First-principles data

LiAg4Cl5 (P3m1) by r2SCAN + SOC -> band gap E_g including spin-orbit coupling (r2SCAN) 1.43 eV
Li2ZrWN4 (Pmn21) by r2SCAN + SOC -> band gap E_g including spin-orbit coupling (r2SCAN) 2.44 eV
Cu2GeSe3 (#36) by r2SCAN + SOC -> band gap E_g including spin-orbit coupling (r2SCAN) 0.11 eV; vs experiment: Cu2GeSe3 (Imm2): band gap = 0.8 eV (thermal gap)
Ba3PbTe4 (Pmmm) by r2SCAN + SOC -> band gap E_g including spin-orbit coupling (r2SCAN) 1.33 eV